compound, symmetry, theory, conventional cell volume [Å³], number of formula units Z
NbSiP, P4/nmm, r2SCAN, 91.15, 2